DFT results

1. Tl$_{2}$PtI$_{4}$Cl$_{2}$ (space group P4$_{2}$/mnm): r²SCAN+rVV10 conventional cell volume 593.5 Å³, number of formula units Z 2
2. Ga$_{3}$NAs$_{2}$ (space group P3m1): DFT (PBE) cell volume V (Z = 1) 117.5 Å³
3. FeTaO$_{4}$ (space group P2$_{1}$/c): r²SCAN+U conventional cell volume 134.2 Å³, number of formula units Z 2
4. LiMgPdHg (space group F-43m): DFT (r2SCAN) volume of the unit cell 271.5 Å³, number of atoms in the cell 16, volume per atom 16.97 Å³
5. ZrSnO4 (space group I-4m2): MACE-MPA-0 (machine-learned potential) cell volume V 175.9 Å³, number of atoms in the cell 12
6. MoMnOsZn (space group F-43m): MACE-MPA-0 (machine-learned potential) cell volume 225.9 Å³, number of atoms in the cell 16, volume per atom 14.12 Å³
7. rock-salt NiO: r²SCAN+rVV10 (remark: not the ground state) cell volume V 72.80 Å³, number of atoms in the cell 8
8. DyPaNi$_{2}$B$_{8}$ (space group Pmc2$_{1}$): DFT (r2SCAN) cell volume V 233.3 Å³, number of atoms in the cell 24
9. TiNbMo$_{5}$ (space group Fmm2): DFT (r2SCAN) unit cell volume 449.6 Å³, number of atoms in the cell 28, volume per atom 16.06 Å³
10. Fr$_{2}$KGdCl$_{6}$ (space group Fm-3m): r²SCAN+rVV10 conventional cell volume (40 atoms) 1392 Å³
11. ordered Cs$_{0.5}$Li$_{0.5}$I (space group P4/nmm): hybrid DFT (HSE06) conventional cell volume (8 atoms) 339.3 Å³
12. ordered Cd$_{0.5}$Hg$_{0.5}$Se (space group R3m): MACE-MPA-0 (machine-learned potential) conventional cell volume (hexagonal axes, 24 atoms) 737.6 Å³